DFT results

Crystal & Symmetry & Functional & Result \\
\hline
Ba$_2$NiUO$_6$ & Fm$\bar{3}$m, no. 225 & r²SCAN+U & Ba root mean square displacement (1D RMSD) at 0 K 0.037 Å; Ni root mean square displacement (1D RMSD) at 0 K 0.039 Å; U root mean square displacement (1D RMSD) at 0 K 0.025 Å; O root mean square displacement (1D RMSD) at 0 K 0.063 Å \\
Ca3Ge(SO4)2(OH)6·3H2O & P63/mmc & r²SCAN & Ca root mean square displacement (1D RMSD) at 0 K 0.050 Å; Ge root mean square displacement (1D RMSD) at 0 K 0.037 Å; H root mean square displacement (1D RMSD) at 0 K 0.140 Å; S root mean square displacement (1D RMSD) at 0 K 0.043 Å; O root mean square displacement (1D RMSD) at 0 K 0.065 Å \\